crystal, symmetry, functional, result
Bi₂SnSe₄, R3̄m, r²SCAN+rVV10, interlayer sliding barrier 2.63 meV/Å²
Ti4S5, P63/mmc, r²SCAN+rVV10, interlayer sliding barrier 3.30 meV/Å²; sliding barrier ΔE_slide (larger value if there are two inequivalent gaps) 3.30 meV/Å²
CrI₂Cl, C2/m, r²SCAN+rVV10, interlayer sliding barrier 1.94 meV/Å²
NbSe5, Cmcm, r²SCAN+D4, interlayer sliding barrier 3.21 meV/Å²; sliding barrier ΔE_slide (larger value if there are two inequivalent gaps) 3.21 meV/Å²